Calculated properties

Li₂CO₃ (P6₃/mcm, #193) was studied in DFT (r2SCAN), where its E_hull equals 47 meV/atom, its cohesive energy Ec equals 5.19 eV atom⁻¹ and its ρ equals 2.54 g/cc. Experiment gives Li2CO3 (C2/c) a density of 2.111 g/cm³ (298 K).